DFT results

r2SCAN+rVV10 with HSE06 band edges gives a sulfur-site vacancy (V_S) in tetradymite (Bi₂STe₂) (space group R3̄m, no. 166) (remark: further charges may be stable) an ε(+/2+) − Ev of 0.66 eV, an Ec − ε(+/2+) of 0.12 eV, an ε(0/+) − Ev of 0.67 eV and an Ec − ε(0/+) of 0.11 eV. DFT (r2SCAN) gives interstitial O in amorphous WO3 (mean over sites) (remark: the same calculation in HSE06 failed its lab check; a learned potential made the glass) an ε(0/+) − Ev of 1.27 eV, an ε(−/0) − Ev of 1.72 eV, an ε(2−/−) − Ev of 0.70 eV, an ε(−/+) − Ev of 1.50 eV, an ε(2−/0) − Ev of 1.21 eV and an ε(2−/+) − Ev of 1.23 eV. r2SCAN+rVV10 with HSE06 band edges gives a lithium dopant on a cadmium site (Li_Cd) in CdMgTe₂ (space group I4̄2d, no. 122) (remark: further charges may be stable) an ε(−/0) − Ev of 0.37 eV and an Ec − ε(−/0) of 2.08 eV. r2SCAN with HSE06 band edges gives F on N's site in NH4CsF2 (space group Pnma) (remark: further charges may be stable) an ε(0/2+) − Ev of 4.30 eV and an Ec − ε(0/2+) of 3.42 eV. hybrid DFT (HSE06) gives H vacancy in Sb4O4(SO4)(OH)2 (space group Pca21) (site 4a at 0.14 -0.02 0.11) an ε(−/+) − Ev of 1.34 eV and an Ec − ε(−/+) of 3.31 eV. r2SCAN with HSE06 band edges gives a palladium-site vacancy (V_Pd) in O₄PdS (space group C2/c, no. 15) (remark: further charges may be stable) an ε(2−/−) − Ev of 2.13 eV and an Ec − ε(2−/−) of 1.02 eV. r2SCAN with HSE06 band edges predicts that Mg on W's site in Mg3WN4 (space group Pmn21) has an ε(2+/3+) − Ev of 0.57 eV, an Ec − ε(2+/3+) of 4.25 eV, an ε(+/2+) − Ev of 1.57 eV, an Ec − ε(+/2+) of 3.26 eV, an ε(2−/−) − Ev of 2.46 eV and an Ec − ε(2−/−) of 2.36 eV. DFT (r2SCAN) gives Hf on La's site next to Si on La's site in hexagonal La2O3 (space group P-3m1) (remark: the host may rearrange around Hf_La–Si_La(0)) an ε(0/2+) − Ev of 3.70 eV. r2SCAN with HSE06 band edges predicts that a germanium dopant on a phosphorus site (Ge_P) in alpha-P₂Zn (8b site (0.18, 0.7, 0.44)) has an ε(0/+) − Ev of 0.35 eV, an Ec − ε(0/+) of 1.80 eV, an ε(−/0) − Ev of 0.86 eV and an Ec − ε(−/0) of 1.28 eV. r2SCAN with HSE06 band edges gives a nitrogen dopant on an oxygen site (N_O) in β-Li₃O₄P (4b site (0.21, 0.69, 0.4)) an ε(0/+) − Ev of 1.51 eV, an Ec − ε(0/+) of 6.50 eV, an ε(−/0) − Ev of 3.51 eV and an Ec − ε(−/0) of 4.50 eV. r2SCAN with HSE06 band edges gives a nitrogen dopant on an oxygen site (N_O) in CaO₄Sc₂ (space group Fd3̄m, no. 227) (remark: further charges may be stable) an ε(0/2+) − Ev of 1.37 eV, an Ec − ε(0/2+) of 4.20 eV, an ε(−/0) − Ev of 2.19 eV and an Ec − ε(−/0) of 3.38 eV. r2SCAN with HSE06 band edges predicts that a zirconium dopant on a scandium site (Zr_Sc) in monoclinic perovskite BiO₃Sc (4e site (0, 0.25, 0.25)) has an ε(0/+) − Ev of 3.24 eV. hybrid DFT (HSE06) gives N on O's site in SrTe3O8 (space group P42/m) (site 4j at 0.32 0.95 0) an ε(+/3+) − Ev of 1.24 eV, an Ec − ε(+/3+) of 2.48 eV, an ε(0/+) − Ev of 1.33 eV, an Ec − ε(0/+) of 2.40 eV, an ε(−/0) − Ev of 1.35 eV and an Ec − ε(−/0) of 2.38 eV. PBE0 gives a nitrogen dopant on an oxygen site complexed with a lithium dopant on a gallium site (N_O–Li_Ga) in monoclinic Ga₂O₃ (remark: Li_Ga–N_O(+5) has rearranged away from the named sites; the host may rearrange around Li_Ga–N_O(+5); Li_Ga–N_O(+5) may not be converged) an ε(3+/5+) − Ev of 1.16 eV. r2SCAN with HSE06 band edges gives a tellurium dopant on an antimony site (Te_Sb) in DyLi₃Sb₂ (space group P3̄m1, no. 164) (remark: 4f levels left out) an ε(0/+) − Ev of 0.12 eV and an Ec − ε(0/+) of 0.01 eV. hybrid DFT (HSE06) predicts that B on Mg's site in MgO (space group Fm-3m) (remark: some electrons of B_Mg(-2) may be the host's own) has an ε(2−/−) − Ev of 6.52 eV and an Ec − ε(2−/−) of 0.02 eV. hybrid DFT (HSE06) gives a silicon-site vacancy (V_Si) in GeS₄Si (space group I4̄, no. 82) (remark: further charges may be stable) an ε(0/2+) − Ev of 0.92 eV, an Ec − ε(0/2+) of 2.66 eV, an ε(2−/0) − Ev of 2.67 eV and an Ec − ε(2−/0) of 0.91 eV. r2SCAN with HSE06 band edges gives a carbon dopant on a phosphorus site (C_P) in AlPSi (space group P3m1, no. 156) (Wyckoff position 1c at (2/3, 1/3, 0.42)) an ε(−/0) − Ev of 0.06 eV and an Ec − ε(−/0) of 1.59 eV. r2SCAN with HSE06 band edges gives a sulfur dopant on an oxygen site (S_O) in GaInO₄Zn (space group R3m, no. 160) (Wyckoff position 3a (0, 0, 0.36)) (remark: further charges may be stable) an ε(0/+) − Ev of 0.95 eV and an Ec − ε(0/+) of 2.06 eV. hybrid DFT (HSE06) gives the selenium self-interstitial (Seᵢ) in HgMgSe₂ (space group P3m1, no. 156) an ε(+/2+) − Ev of 0.32 eV, an Ec − ε(+/2+) of 0.82 eV, an ε(0/+) − Ev of 0.44 eV and an Ec − ε(0/+) of 0.70 eV. hybrid DFT (HSE06) predicts that an aluminum dopant on a tin site (Al_Sn) in K₄O₄Sn (space group P1̄, no. 2) has an ε(−/0) − Ev of 2.02 eV and an Ec − ε(−/0) of 1.99 eV. DD-RSH-CAM predicts that O vacancy in MgSn2O5 (space group Cmcm) (site 8f at 0 0.05 0.12) (remark: further charges may be stable) has an ε(+/2+) − Ev of 3.84 eV, an Ec − ε(+/2+) of 1.39 eV, an ε(0/+) − Ev of 3.98 eV and an Ec − ε(0/+) of 1.25 eV. hybrid DFT (HSE06) gives a lithium dopant on a calcium site (Li_Ca) in pseudowollastonite (CaO₃Si) (space group C2/c, no. 15) (4e site (0, 0.66, 0.25)) (remark: further charges may be stable) an ε(−/0) − Ev of 0.78 eV and an Ec − ε(−/0) of 5.76 eV. hybrid DFT (HSE06) predicts that a carbon-on-sulfur antisite defect (C_S) in Al₂CS (space group P4̄m2, no. 115) has an ε(−/0) − Ev of 0.46 eV and an Ec − ε(−/0) of 0.73 eV.